Simulation summary

Crystal	Space group	Method	Result
KNa(SH)2	#12	r²SCAN with spin–orbit coupling	hole-band spin splitting 0.00 meV; valence-band spin-splitting constant 0.00 eV Å; CB spin splitting 0.00 meV; spin-splitting coefficient αCB 0.00 eV Å
Nb3TeCl7	#164	r²SCAN with spin–orbit coupling	hole-band spin splitting 0.00 meV; valence-band spin-splitting constant 0.00 eV Å; CB spin splitting 0.00 meV; spin-splitting coefficient αCB 0.00 eV Å
AgSn2TeS3	#166	r²SCAN with spin–orbit coupling	hole-band spin splitting 0.00 meV; valence-band spin-splitting constant 0.00 eV Å; CB spin splitting 0.00 meV; spin-splitting coefficient αCB 0.00 eV Å
silver aluminum tin selenide (AgAlSnSe4)	#74	r²SCAN with spin–orbit coupling	hole-band spin splitting 0.00 meV; valence-band spin-splitting constant 0.00 eV Å; CB spin splitting 0.00 meV; spin-splitting coefficient αCB 0.00 eV Å
ZrO2	C2/m	r²SCAN with spin–orbit coupling	hole-band spin splitting 0.00 meV; valence-band spin-splitting constant 0.00 eV Å; CB spin splitting 0.00 meV; spin-splitting coefficient αCB 0.00 eV Å
NaSbBr2Cl4	#84	r²SCAN with spin–orbit coupling	hole-band spin splitting 0.00 meV; valence-band spin-splitting constant 0.00 eV Å; CB spin splitting 0.00 meV; spin-splitting coefficient αCB 0.00 eV Å
francium lanthanum fluoride (FrLa2F7)	#65	r²SCAN with spin–orbit coupling	hole-band spin splitting 0.00 meV; valence-band spin-splitting constant 0.00 eV Å; CB spin splitting 0.00 meV; spin-splitting coefficient αCB 0.00 eV Å
erniggliite (Tl2SnAs2S6)	-	r²SCAN with spin–orbit coupling	hole-band spin splitting 0.00 meV; valence-band spin-splitting constant 0.00 eV Å; CB spin splitting 0.00 meV; spin-splitting coefficient αCB 0.00 eV Å
rubidium cadmium indium phosphide (RbCdInP2)	#12	r²SCAN with spin–orbit coupling	hole-band spin splitting 0.00 meV; valence-band spin-splitting constant 0.00 eV Å; CB spin splitting 0.00 meV; spin-splitting coefficient αCB 0.00 eV Å
Rb3NbPo4	#217	r²SCAN with spin–orbit coupling	hole-band spin splitting 12 meV; CB spin splitting 5 meV
silver cobalt sulfide (AgCoS2)	#166	r²SCAN with spin–orbit coupling	hole-band spin splitting 0.00 meV; valence-band spin-splitting constant 0.00 eV Å; CB spin splitting 0.00 meV; spin-splitting coefficient αCB 0.00 eV Å
KNaGe2Cl6	#15	r²SCAN with spin–orbit coupling	hole-band spin splitting 0.00 meV; valence-band spin-splitting constant 0.00 eV Å; CB spin splitting 0.00 meV; spin-splitting coefficient αCB 0.00 eV Å
C13H14BrNO	#2	r²SCAN with spin–orbit coupling	hole-band spin splitting 0.00 meV; valence-band spin-splitting constant 0.00 eV Å; CB spin splitting 0.00 meV; spin-splitting coefficient αCB 0.00 eV Å
cesium rubidium rhenium oxide (Cs4RbReO6)	#12	r²SCAN with spin–orbit coupling	hole-band spin splitting 0.00 meV; valence-band spin-splitting constant 0.00 eV Å; CB spin splitting 0.00 meV; spin-splitting coefficient αCB 0.00 eV Å
barium gallium oxide (BaGa4O7)	#31	r²SCAN with spin–orbit coupling	hole-band spin splitting 0.00 meV; CB spin splitting 0.00 meV
CsAg2AlF6	R-3	r²SCAN with spin–orbit coupling	hole-band spin splitting 0.00 meV; valence-band spin-splitting constant 0.00 eV Å; CB spin splitting 0.00 meV; spin-splitting coefficient αCB 0.00 eV Å
Li4SnSb2	R-3m	r²SCAN with spin–orbit coupling	hole-band spin splitting 0.00 meV; valence-band spin-splitting constant 0.00 eV Å; CB spin splitting 0.00 meV; spin-splitting coefficient αCB 0.00 eV Å
LiB2PO6	C2/c	r²SCAN with spin–orbit coupling	hole-band spin splitting 0.00 meV; valence-band spin-splitting constant 0.00 eV Å; CB spin splitting 0.00 meV; spin-splitting coefficient αCB 0.00 eV Å
C16H15NOS	#1	r²SCAN with spin–orbit coupling	hole-band spin splitting 0.00 meV; CB spin splitting 0.00 meV
sodium magnesium bismuth phosphide (Na2Mg2BiP)	#99	r²SCAN with spin–orbit coupling	hole-band spin splitting 0.00 meV; CB spin splitting 36 meV; spin-splitting coefficient αCB 0.91 eV Å
cesium strontium zinc chloride (CsSrZnCl5)	#15	r²SCAN with spin–orbit coupling	hole-band spin splitting 0.00 meV; valence-band spin-splitting constant 0.00 eV Å; CB spin splitting 0.00 meV; spin-splitting coefficient αCB 0.00 eV Å
yttrium silver mercury fluoride (YAgHg2F8)	#97	r²SCAN with spin–orbit coupling	hole-band spin splitting 0.00 meV; CB spin splitting 0.00 meV
Li2Sn(BO3)2	P-3	r²SCAN with spin–orbit coupling	hole-band spin splitting 0.00 meV; valence-band spin-splitting constant 0.00 eV Å; CB spin splitting 0.00 meV; spin-splitting coefficient αCB 0.00 eV Å
RbGaH2AsO4F3	#15	r²SCAN with spin–orbit coupling	hole-band spin splitting 0.00 meV; valence-band spin-splitting constant 0.00 eV Å; CB spin splitting 0.00 meV; spin-splitting coefficient αCB 0.00 eV Å